[r2SCAN+rVV10 with HSE06 band edges] tetragonal CdSiAs2(110) with a trigonal Ag2BaS2(10-11) overlayer: valence offset (film less substrate) = -0.332 eV, conduction offset (film less substrate) = 0.201 eV
[r2SCAN+rVV10 with HSE06 band edges] trigonal Ag2BaS2(0001) with a cubic MgS(100) overlayer: valence offset (film less substrate) = -0.703 eV, conduction offset (film less substrate) = 1.14 eV
[r2SCAN+rVV10 with HSE06 band edges] Fm-3m BaO(100) on C2/c ZrMo2O8(001): valence offset (film less substrate) = 3.09 eV, conduction offset (film less substrate) = 1.99 eV
[r2SCAN+rVV10] tetragonal AgAlS2(110) with a cubic GaP(110) overlayer (remark: this method missed its lab check): valence offset (film less substrate) = 0.83 eV, conduction offset (film less substrate) = 0.08 eV
[HSE06] F-43m CuBr(100) on F-43m ZnS(100), fit 2 (remark: not checked against measurements): valence offset (film less substrate) = 1.38 eV, conduction offset (film less substrate) = 0.15 eV
[r2SCAN+rVV10 with HSE06 band edges] cubic CdTe(110) with a cubic Ag2MoO4(110) overlayer: valence offset (film less substrate) = -1.03 eV, conduction offset (film less substrate) = 1.17 eV
[r2SCAN+rVV10 with HSE06 band edges] hexagonal SrAgP(0001) with a cubic C(111) overlayer: valence offset (film less substrate) = -1.65 eV, conduction offset (film less substrate) = 2.71 eV
[r2SCAN+rVV10 with HSE06 band edges] rhombohedral Al2O3(11-23) with a rhombohedral RbDyO2(10-14) overlayer (remark: 4f levels left out): valence offset (film less substrate) = 0.563 eV, conduction offset (film less substrate) = -2.60 eV
[r2SCAN+rVV10 with HSE06 band edges] cubic CaF2(110) with a cubic Bi4Ge3O12(110) overlayer: valence offset (film less substrate) = 2.88 eV, conduction offset (film less substrate) = -2.03 eV
[r2SCAN+rVV10 with HSE06 band edges] P42/mnm MgF2(100) on Pnnm InS(010): valence offset (film less substrate) = -4.92 eV, conduction offset (film less substrate) = 2.83 eV
[r2SCAN+rVV10 with HSE06 band edges] trigonal SrMg2Bi2(0001) with a hexagonal AlN(11-20) overlayer, lattice match 2: valence offset (film less substrate) = -3.09 eV, conduction offset (film less substrate) = 1.99 eV
[r2SCAN+rVV10 with HSE06 band edges] rhombohedral Bi2Se3(0001) with a trigonal HfS2(0001) overlayer: valence offset (film less substrate) = -0.861 eV
[r2SCAN+rVV10 with HSE06 band edges] monoclinic TaON(100) with a trigonal La2O3(01-11) overlayer: valence offset (film less substrate) = -0.412 eV, conduction offset (film less substrate) = 1.78 eV
[r2SCAN+rVV10 with dielectric-dependent hybrid r2SCAN band edges] cubic SiGe(110) with a cubic CuCl(110) overlayer (remark: this method missed its lab check): valence offset (film less substrate) = -2.59 eV
[r2SCAN+rVV10 with HSE06 band edges] Pn-3m Ag2O(110) on R-3c AlF3(10-14): valence offset (film less substrate) = 9.18 eV, conduction offset (film less substrate) = -0.53 eV
[r2SCAN+rVV10 with HSE06 band edges] hexagonal ZnO(11-20) with a cubic MnSe(100) overlayer: valence offset (film less substrate) = 2.17 eV, conduction offset (film less substrate) = 1.84 eV
[r2SCAN+rVV10 with HSE06 band edges] cubic ZnCr2O4(100) with a cubic Ge(100) overlayer: valence offset (film less substrate) = 2.75 eV, conduction offset (film less substrate) = -0.836 eV
[HSE06] tetragonal AlGaAs2(100) [zincblende (110)] with a tetragonal CuGaSe2(110) overlayer (remark: not checked against measurements): valence offset (film less substrate) = -0.14 eV, conduction offset (film less substrate) = -0.53 eV
[r2SCAN+rVV10 with dielectric-dependent hybrid r2SCAN band edges] F-43m CdS(110) on P-4m2 InGaAs2(100) [zincblende (110)], fit 3 (remark: this method missed its lab check): valence offset (film less substrate) = -1.79 eV, conduction offset (film less substrate) = 0.22 eV
[r2SCAN+rVV10 with HSE06 band edges] hexagonal MoSe2(0001) with a cubic LiI(100) overlayer: valence offset (film less substrate) = -0.843 eV, conduction offset (film less substrate) = 2.72 eV
[r2SCAN+rVV10 with HSE06 band edges] SiO2(001) (P43212) with an orthorhombic ZrO2(100) overlayer: valence offset (film less substrate) = 0.41 eV, conduction offset (film less substrate) = -1.68 eV
[r2SCAN+rVV10 with HSE06 band edges] P63/mmc Na3P(0001) on R-3m TlBiS2(0001): valence offset (film less substrate) = 0.29 eV
[r2SCAN+rVV10 with HSE06 band edges] cubic BaS(100) with a cubic ZnS(110) overlayer: valence offset (film less substrate) = -0.261 eV, conduction offset (film less substrate) = 0.0775 eV
[r2SCAN+rVV10 with HSE06 band edges] monoclinic ZrMo2O8(20-1) with a trigonal MgBr2(0001) overlayer: valence offset (film less substrate) = 1.56 eV, conduction offset (film less substrate) = 2.69 eV